At the DFT-r2SCAN level, Mn5Sn in Cmmm shows a net magnetic moment of 0.00 μB per atom. At the DFT-r2SCAN level, Sr4ZnGa3 in Pmm2 shows a bulk modulus of 30 GPa. According to HSE06+BSE, ScZrTaO6 in P42nm ((001) biaxial strain, ε = +2.4%) has a binding energy of the lowest direct exciton of 0.517 eV and a refractive index at 589 nm with excitons of 2.277. According to DFT-r2SCAN, Sc2FeSnSi in C2/m has a resistivity times mean free path along worst axis of 51.5 ×10⁻¹⁶ Ω m².